Simulation summary

r²SCAN gives Ga1 Pt2 Sc1 (Cmcm) a plasma frequency of 4.22 eV, a rms Fermi velocity of 4.86 ×10⁵ m/s, a resistivity times mean free path of 14.8 ×10⁻¹⁶ Ω m², a lowest plasma frequency of 3.26 eV, a highest plasma frequency of 4.85 eV and a resistivity times mean free path along best axis of 11.1 ×10⁻¹⁶ Ω m².
r²SCAN predicts that K2 La1 O6 Re1 (Fm-3m) has a field gradient Vzz (K) of 0.00 ×10²¹ V/m², a field gradient Vzz (La) of 0.00 ×10²¹ V/m², a field gradient Vzz (Re) of 0.00 ×10²¹ V/m², a field gradient Vzz (O) of 1.24 ×10²¹ V/m², a field gradient's asymmetry (O) of 0.00 and a quadrupole coupling size (O) of 0.768 MHz.